Calculated properties

La4Co2Cu [Cmcm] / r2SCAN / plasma frequency 2.56 eV / rms Fermi velocity 2.82 ×10⁵ m/s / resistivity times mean free path 22.9 ×10⁻¹⁶ Ω m² / lowest plasma frequency 2.29 eV / highest plasma frequency 2.94 eV / resistivity times mean free path along best axis 18.6 ×10⁻¹⁶ Ω m²
TiMnGa5 [P4/mmm] / r2SCAN / plasma frequency 4.01 eV / rms Fermi velocity 5.01 ×10⁵ m/s / resistivity times mean free path 16.7 ×10⁻¹⁶ Ω m² / lowest plasma frequency 2.67 eV / highest plasma frequency 4.54 eV / resistivity times mean free path along best axis 13.6 ×10⁻¹⁶ Ω m²
Ba2Ag2Au4Al [#139] / r2SCAN / plasma frequency 4.80 eV / rms Fermi velocity 8.29 ×10⁵ m/s / resistivity times mean free path 18.6 ×10⁻¹⁶ Ω m² / lowest plasma frequency 3.92 eV / highest plasma frequency 5.18 eV / resistivity times mean free path along best axis 16.3 ×10⁻¹⁶ Ω m²
La12Co5Sb [#71] / r2SCAN / plasma frequency 1.83 eV / rms Fermi velocity 2.10 ×10⁵ m/s / resistivity times mean free path 33.7 ×10⁻¹⁶ Ω m² / lowest plasma frequency 1.49 eV / highest plasma frequency 2.04 eV / resistivity times mean free path along best axis 27.3 ×10⁻¹⁶ Ω m²
ZrPdAl [#194] / r2SCAN / plasma frequency 4.91 eV / rms Fermi velocity 5.50 ×10⁵ m/s / resistivity times mean free path 11.6 ×10⁻¹⁶ Ω m² / lowest plasma frequency 2.94 eV / highest plasma frequency 7.42 eV / resistivity times mean free path along best axis 5.32 ×10⁻¹⁶ Ω m²
Zr3NbPd2 [#123] / r2SCAN / plasma frequency 4.21 eV / rms Fermi velocity 3.75 ×10⁵ m/s / resistivity times mean free path 11.3 ×10⁻¹⁶ Ω m² / lowest plasma frequency 3.52 eV / highest plasma frequency 4.51 eV / resistivity times mean free path along best axis 9.68 ×10⁻¹⁶ Ω m²
LaNi2Al2 [P4/nmm] / r2SCAN / plasma frequency 3.88 eV / rms Fermi velocity 3.81 ×10⁵ m/s / resistivity times mean free path 13.2 ×10⁻¹⁶ Ω m² / lowest plasma frequency 2.53 eV / highest plasma frequency 4.40 eV / resistivity times mean free path along best axis 10.3 ×10⁻¹⁶ Ω m²
V6Au2CN [P4/mmm] / r2SCAN / plasma frequency 2.24 eV / rms Fermi velocity 2.39 ×10⁵ m/s / resistivity times mean free path 25.2 ×10⁻¹⁶ Ω m² / lowest plasma frequency 1.67 eV / highest plasma frequency 2.47 eV / resistivity times mean free path along best axis 21.5 ×10⁻¹⁶ Ω m²
Ni2Si [Pnma] / r2SCAN / plasma frequency 4.38 eV / rms Fermi velocity 3.97 ×10⁵ m/s / resistivity times mean free path 11.6 ×10⁻¹⁶ Ω m² / lowest plasma frequency 4.16 eV / highest plasma frequency 4.50 eV / resistivity times mean free path along best axis 10.5 ×10⁻¹⁶ Ω m² [experiment: plasma energy 2.4 eV (optical)]
La2Pd4InAs3 [#115] / r2SCAN / plasma frequency 3.26 eV / rms Fermi velocity 4.67 ×10⁵ m/s / resistivity times mean free path 23.2 ×10⁻¹⁶ Ω m² / lowest plasma frequency 2.54 eV / highest plasma frequency 3.56 eV / resistivity times mean free path along best axis 19.7 ×10⁻¹⁶ Ω m²
MoNi [#11] / r2SCAN / plasma frequency 5.58 eV / rms Fermi velocity 4.16 ×10⁵ m/s / resistivity times mean free path 7.54 ×10⁻¹⁶ Ω m² / lowest plasma frequency 3.99 eV / highest plasma frequency 7.14 eV / resistivity times mean free path along best axis 5.35 ×10⁻¹⁶ Ω m²
La2Ni9Ge [#65] / r2SCAN / plasma frequency 2.77 eV / rms Fermi velocity 2.48 ×10⁵ m/s / resistivity times mean free path 17.9 ×10⁻¹⁶ Ω m² / lowest plasma frequency 2.57 eV / highest plasma frequency 3.02 eV / resistivity times mean free path along best axis 14.9 ×10⁻¹⁶ Ω m²
ordered Zr0.5Ti0.5In [#123] / r2SCAN / plasma frequency 3.18 eV / rms Fermi velocity 3.61 ×10⁵ m/s / resistivity times mean free path 19.4 ×10⁻¹⁶ Ω m² / lowest plasma frequency 3.15 eV / highest plasma frequency 3.19 eV / resistivity times mean free path along best axis 18.9 ×10⁻¹⁶ Ω m²
Hf6ZnIn [#123] / r2SCAN / plasma frequency 3.34 eV / rms Fermi velocity 3.32 ×10⁵ m/s / resistivity times mean free path 16.1 ×10⁻¹⁶ Ω m² / lowest plasma frequency 3.33 eV / highest plasma frequency 3.34 eV / resistivity times mean free path along best axis 15.7 ×10⁻¹⁶ Ω m²
Au5Ge2Bi2 [#12] / r2SCAN / plasma frequency 4.17 eV / rms Fermi velocity 7.08 ×10⁵ m/s / resistivity times mean free path 21.0 ×10⁻¹⁶ Ω m² / lowest plasma frequency 3.35 eV / highest plasma frequency 4.89 eV / resistivity times mean free path along best axis 15.2 ×10⁻¹⁶ Ω m²
InIr3Te5 [#10] / r2SCAN / plasma frequency 1.99 eV / rms Fermi velocity 4.10 ×10⁵ m/s / resistivity times mean free path 52.4 ×10⁻¹⁶ Ω m² / lowest plasma frequency 1.19 eV / highest plasma frequency 2.47 eV / resistivity times mean free path along best axis 33.0 ×10⁻¹⁶ Ω m²
Hf2TiRh [#123] / r2SCAN / plasma frequency 2.91 eV / rms Fermi velocity 3.84 ×10⁵ m/s / resistivity times mean free path 23.3 ×10⁻¹⁶ Ω m² / lowest plasma frequency 2.22 eV / highest plasma frequency 3.19 eV / resistivity times mean free path along best axis 19.6 ×10⁻¹⁶ Ω m²
YZrAl4 [#216] / r2SCAN / plasma frequency 2.74 eV / rms Fermi velocity 4.25 ×10⁵ m/s / resistivity times mean free path 28.0 ×10⁻¹⁶ Ω m²
AuZn2Sn [Cm] / r2SCAN / plasma frequency 7.12 eV / rms Fermi velocity 10.9 ×10⁵ m/s / resistivity times mean free path 11.1 ×10⁻¹⁶ Ω m² / lowest plasma frequency 6.56 eV / highest plasma frequency 7.40 eV / resistivity times mean free path along best axis 10.2 ×10⁻¹⁶ Ω m²
Ca2Pt3Al4Ge [#115] / r2SCAN / plasma frequency 5.12 eV / rms Fermi velocity 6.67 ×10⁵ m/s / resistivity times mean free path 13.1 ×10⁻¹⁶ Ω m² / lowest plasma frequency 3.05 eV / highest plasma frequency 5.88 eV / resistivity times mean free path along best axis 9.92 ×10⁻¹⁶ Ω m²
Ca3In2Ga2 [#12] / r2SCAN / plasma frequency 3.32 eV / rms Fermi velocity 5.79 ×10⁵ m/s / resistivity times mean free path 27.2 ×10⁻¹⁶ Ω m² / lowest plasma frequency 1.72 eV / highest plasma frequency 4.93 eV / resistivity times mean free path along best axis 13.4 ×10⁻¹⁶ Ω m²
YAg2 [#74] / r2SCAN / plasma frequency 4.21 eV / rms Fermi velocity 4.78 ×10⁵ m/s / resistivity times mean free path 14.8 ×10⁻¹⁶ Ω m² / lowest plasma frequency 3.40 eV / highest plasma frequency 5.24 eV / resistivity times mean free path along best axis 10.1 ×10⁻¹⁶ Ω m²
NbV4In [#216] / r2SCAN / plasma frequency 3.36 eV / rms Fermi velocity 2.34 ×10⁵ m/s / resistivity times mean free path 12.0 ×10⁻¹⁶ Ω m²
LaZrNi10 [Pmmm] / r2SCAN / plasma frequency 3.38 eV / rms Fermi velocity 2.90 ×10⁵ m/s / resistivity times mean free path 14.5 ×10⁻¹⁶ Ω m² / lowest plasma frequency 2.87 eV / highest plasma frequency 3.78 eV / resistivity times mean free path along best axis 11.6 ×10⁻¹⁶ Ω m²
Sr2Pt4Ga3Bi [#115] / r2SCAN / plasma frequency 4.08 eV / rms Fermi velocity 5.95 ×10⁵ m/s / resistivity times mean free path 18.3 ×10⁻¹⁶ Ω m² / lowest plasma frequency 2.14 eV / highest plasma frequency 4.76 eV / resistivity times mean free path along best axis 13.6 ×10⁻¹⁶ Ω m²
Ti6Nb5Pt [#71] / r2SCAN / plasma frequency 4.08 eV / rms Fermi velocity 2.72 ×10⁵ m/s / resistivity times mean free path 8.77 ×10⁻¹⁶ Ω m² / lowest plasma frequency 3.51 eV / highest plasma frequency 4.68 eV / resistivity times mean free path along best axis 6.82 ×10⁻¹⁶ Ω m²
Ba2Pt2Sn [#15] / r2SCAN / plasma frequency 2.46 eV / rms Fermi velocity 3.14 ×10⁵ m/s / resistivity times mean free path 28.0 ×10⁻¹⁶ Ω m² / lowest plasma frequency 2.08 eV / highest plasma frequency 2.84 eV / resistivity times mean free path along best axis 22.9 ×10⁻¹⁶ Ω m²
Mg16ZrAl12 [R3m] / r2SCAN / plasma frequency 3.31 eV / rms Fermi velocity 4.73 ×10⁵ m/s / resistivity times mean free path 23.9 ×10⁻¹⁶ Ω m² / lowest plasma frequency 3.17 eV / highest plasma frequency 3.38 eV / resistivity times mean free path along best axis 22.6 ×10⁻¹⁶ Ω m²
BiIn4SnSe8 [#160] / r2SCAN+rVV10 / plasma frequency 2.40 eV / rms Fermi velocity 6.03 ×10⁵ m/s / resistivity times mean free path 51.8 ×10⁻¹⁶ Ω m² / lowest plasma frequency 2.17 eV / highest plasma frequency 2.82 eV / resistivity times mean free path along best axis 39.4 ×10⁻¹⁶ Ω m²
YIrC [#131] / r2SCAN / plasma frequency 4.89 eV / rms Fermi velocity 6.22 ×10⁵ m/s / resistivity times mean free path 14.1 ×10⁻¹⁶ Ω m² / lowest plasma frequency 2.84 eV / highest plasma frequency 5.65 eV / resistivity times mean free path along best axis 11.2 ×10⁻¹⁶ Ω m²
Nb4Rh5In [#123] / r2SCAN / plasma frequency 5.92 eV / rms Fermi velocity 5.54 ×10⁵ m/s / resistivity times mean free path 8.13 ×10⁻¹⁶ Ω m² / lowest plasma frequency 5.20 eV / highest plasma frequency 6.25 eV / resistivity times mean free path along best axis 7.22 ×10⁻¹⁶ Ω m²
ordered Hf0.5Ti0.5Bi2 [#97] / r2SCAN+rVV10 / plasma frequency 2.41 eV / rms Fermi velocity 4.19 ×10⁵ m/s / resistivity times mean free path 37.6 ×10⁻¹⁶ Ω m² / lowest plasma frequency 2.06 eV / highest plasma frequency 2.98 eV / resistivity times mean free path along best axis 25.2 ×10⁻¹⁶ Ω m²